DFT results

r2SCAN+rVV10 gives Na8Li25F33 (P-1) a density of 2.66 g/cm³, an energy above competing phases of 53 meV/atom and a cohesive energy of 4.29 eV/atom. r2SCAN+U predicts that Ni2(PO4)F (C2/m) has a density of 4.05 g/cm³ and an energy above competing phases of 54 meV/atom.